crystal & symmetry & system & theory & average volume per atom [Å3/atom] \\
\hline
(In$_{0.625}$Gd$_{0.375}$)$_{2}$O$_{3}$ & Ia$\bar{3}$, no. 206 & random alloy & r2SCAN & 14.1 \\
AlCuSTe & Cc, no. 9 & - & r2SCAN & 22.5 \\
Au$_{2}$La$_{3}$Sn$_{4}$ & C2/m, no. 12 & - & r2SCAN & 28.2 \\
In$_{4}$Pd$_{3}$ & C2/m, no. 12 & - & PBEsol & 20.2 \\
K3Mn2SnCl9 & P-3m1 & - & r²SCAN+U+rVV10 & 27.6 \\
NiO$_{12}$Os$_{3}$Rb$_{2}$ & C2, no. 5 & - & r2SCAN & 14.2 \\
Ca$_{4}$P$_{2}$Se & Pnma, no. 62 & - & r2SCAN & 27.3 \\
KNbO$_{8}$V$_{2}$ & Pnma, no. 62 & - & r2SCAN & 15.2 \\
AsCd$_{2}$Sb$_{3}$Sn$_{2}$ & C2, no. 5 & -1.5% [100] uniaxial strain & PBEsol & 32.4 \\
F$_{7}$HfTl$_{3}$ & R3m, no. 160 & - & r2SCAN & 18.8 \\
SiSn & P4$_{3}$22, no. 95 & - & PET-OMAD-S (machine-learned potential) & 26.7 \\
EuLiPSe$_{4}$ & Ama2, no. 40 & - & vdW-DF-cx & 24.4 \\